Calculated properties

At the r2SCAN meta-GGA level, Am2PN4 in Pnma shows a NN P–N separation of 1.62 Å and a NN Am–N separation of 2.22 Å.

According to r²SCAN+rVV10, C2/c LaNbO4(110) on P3221 SiO2(01-11) has a shortest nearest-neighbor distance across the interface of 1.58 Å.

According to r²SCAN+rVV10, K2AgPSe4 in Fddd has a P-site V$_{zz}$ of 0.111 ×10²¹ V/m², an asymmetry parameter of the electric field gradient at P of 0.18, a Se-site V$_{zz}$ of 45.8 ×10²¹ V/m² and an asymmetry parameter of the electric field gradient at Se of 0.32.

According to r²SCAN+rVV10, Ca$_5$Bi$_3$F (calcium bismuth fluoride) in I4/mcm has a shear modulus of 26.7 GPa, a Young's modulus of elasticity of 65.7 GPa, a transverse contraction ratio of 0.23, a density ρ of 5.45 g/cm^3, a modulus of hydrostatic compression of 40.6 GPa and a universal anisotropy factor A$_U$ of 0.19.

At the r2SCAN meta-GGA level, LaCoGeN in P4/nmm shows a bulk modulus B of 145 GPa.

At the r²SCAN with HSE06 band edges level, a Se vacancy defect in La$_2$SiO$_4$Se in Pbcm (remark: further charges may be stable) shows an emission bandwidth at room temperature for hole capture by a center of charge +1 of 0.47 eV.

According to r2SCAN meta-GGA, SrCa$_3$Rh$_6$Mg$_2$ intermetallic in R3m has a formation energy per atom of -0.38 eV per atom.

At the r2SCAN meta-GGA level, SrCo$_2$Al$_9$ intermetallic in P6/mmm shows an average interband dielectric loss factor ε″ over the 800–2500 nm band of 16.

According to r2SCAN meta-GGA, Cu substituting for Ni (site 1 of 3) in Mg3Ni5O8 in R-3m (1 in 10) (remark: not the ground state) has a lattice parameter a of 5.931 Å, a unit cell dimension c of 14.43 Å, a doped-site bond distance d$_{avg}$, averaged over the 6 nearest neighbours of 2.128 Å and a ΔV/V (per-atom volumes) of -0.149 %.

According to HSE06 hybrid DFT, In$_2$Ga$_5$Sb$_7$ (indium gallium antimonide) in I$\bar{4}$m2 has a calculated bandgap of 0.49 eV.

At the r2SCAN meta-GGA level, Hf$_2$TiRh intermetallic in P4/mmm shows a d ln M/d ln V of 1.02 and a modulus of hydrostatic compression of 142 GPa.

According to r²SCAN+D3(BJ), AlGa3GeSb2Te in Cm has a cell volume per atom of 27.4 A^3/atom.